| Compound | Symmetry | System | Functional | WF [eV] |
|---|---|---|---|---|
| hexagonal BaAuGa | P63/mmc | (10-12) surface plane | DFT (r2SCAN) | 2.9 |